Calculated properties

Q: What does r2SCAN+rVV10 with HSE06 band edges give for 1L-CdPSe3/1L-In2Se3-tet (remark: this method failed a lab check: barrier for holes)?
A: The Ev(In2Se3-tet) - Ev(CdPSe3) is 0.733 eV.

Q: What does r2SCAN+rVV10 with HSE06 band edges give for Bi2Te2Se on GaS (remark: this method failed a lab check: barrier for holes)?
A: The Ev(GaS) - Ev(Bi2Te2Se) is -1.16 eV.

Task: estimate the r2SCAN+rVV10 with HSE06 band edges result for 1L-SnSe2/1L-PtS2 (remark: this method failed a lab check: barrier for holes).
Answer: Ev(PtS2) - Ev(SnSe2) -0.350 eV

Q: What does r2SCAN+rVV10 with HSE06 band edges give for WSeS on SnS2 (remark: this method failed a lab check: barrier for holes)?
A: The Ev(SnS2) - Ev(WSeS) is -1.459 eV.

Q: What does r2SCAN+rVV10 with HSE06 band edges give for HfS2 on SnSe2 (remark: this method failed a lab check: barrier for holes)?
A: The Ev(SnSe2) - Ev(HfS2) is 0.358 eV.

Q: What does r2SCAN+rVV10 with HSE06 band edges give for 1L-MgAl2S4/1L-ZrSe3 (remark: this method failed a lab check: barrier for holes)?
A: The Ev(ZrSe3) - Ev(MgAl2S4) is 0.153 eV.

Q: What does r2SCAN+rVV10 with HSE06 band edges give for ZrSe3 on MoS2 (remark: this method failed a lab check: barrier for holes)?
A: The Ev(MoS2) - Ev(ZrSe3) is -0.391 eV.

Task: estimate the r2SCAN+rVV10 with HSE06 band edges result for 1L-MoSe2/1L-SiH (remark: this method failed a lab check: barrier for holes).
Answer: Ev(SiH) - Ev(MoSe2) 0.0584 eV

Task: estimate the r2SCAN+rVV10 with HSE06 band edges result for Mo0.25W0.75S2 on MoSi2N4 (remark: this method failed a lab check: barrier for holes).
Answer: Ev(MoSi2N4) - Ev(Mo0.25W0.75S2) -0.011 eV